Computed values

At the r2SCAN level, SmAgAs2 (P4/nmm) shows a mean interband ε″ (800–2500 nm) of 13.

According to r2SCAN, InHf4N (P2/m, no. 10) has a mean interband ε″ (800–2500 nm) of 36.

According to r2SCAN, AgScAs2 (P4/nmm, no. 129) has a mean interband ε″ (800–2500 nm) of 20.

According to r2SCAN, Sc8C3NS3 (R-3m) has a mean interband ε″ (800–2500 nm) of 8.2.